Within r²SCAN, Li2MgSb in Fm-3m, no. 225 is found to have a unit-cell volume (Z = 4) of 308.8 Å³ and a volume per atom of 19.30 Å³.

CdHfSiO5 in C2/c was studied in r²SCAN, where its unit-cell volume equals 405.8 Å³ and its number of atoms in the cell equals 32.

Ba2ScBiO2Te3 in Cm, no. 8 was studied in r²SCAN, where its unit-cell volume (18 atoms) equals 522.6 Å³.

Within GFN1-xTB (tight binding), Ga6AlInAs7Sb in Cm, no. 8 is found to have a unit-cell volume of 778.5 Å³ and a number of formula units Z of 2.

LaAgMg3In2 in P-4m2 was studied in HSE, where its unit-cell volume (Z = 1) equals 176.5 Å³.

Within r²SCAN, Pt7AuBi2Sb2 in I4/mmm, no. 139 is found to have a unit-cell volume of 506.4 Å³ and a number of formula units Z of 2.

Within GGA-PBEsol, Sn3GeSi2N8 in Pm is found to have a unit-cell volume of 188.0 Å³ and a number of formula units Z of 1.

SnCO4 in P4/nbm was studied in GGA-PBE, where its unit-cell volume (Z = 2) equals 105.7 Å³ and its volume per atom equals 8.805 Å³.

Ti2Ge in I4/mmm was studied in HSE, where its unit-cell volume (Z = 2) equals 94.25 Å³.

Within rev-vdW-DF2, PbZnO2 in R-3m is found to have a unit-cell volume (hexagonal axes) of 386.7 Å³ and a number of atoms in the cell of 24.

BaGeF6 in R-3m, no. 166 was studied in WC, where its unit-cell volume (hexagonal axes, 24 atoms) equals 329.2 Å³.

SrIrGe2 in R-3m, no. 166 was studied in GGA-PBEsol, where its unit-cell volume (hexagonal axes, 12 atoms) equals 248.0 Å³ and its volume per atom equals 20.66 Å³.

MnFe3N4 in Pmm2, no. 25 was studied in GGA-PBEsol, where its unit-cell volume (Z = 1) equals 72.95 Å³ and its volume per atom equals 9.119 Å³.

C18H10Se4 in P-1, no. 2 was studied in r²SCAN+D3(BJ), where its unit-cell volume equals 390.7 Å³ and its number of formula units Z equals 1.

Within r²SCAN+rVV10, CdBeTe2 in P-4m2, no. 115 is found to have a unit-cell volume (4 atoms) of 112.3 Å³ and a volume per atom of 28.07 Å³.

Co7Ni2 in P-31m, no. 162 was studied in HISS, where its unit-cell volume (9 atoms) equals 106.4 Å³.